| crystal | space group | method | remark | result |
|---|---|---|---|---|
| CuScAl4O8 | R3m | r2SCAN | without LO-TO splitting | highest zone-center phonon 763 cm⁻¹ |
| C19H13BF2N2O2 | Cc | r2SCAN+rVV10 shifted to the HSE06 gap | - | refractive index at 589 nm (at 23° from c) 1.76; refractive index at 589 nm (at 13° from a) 2.60; refractive index at 589 nm (along b) 2.71 |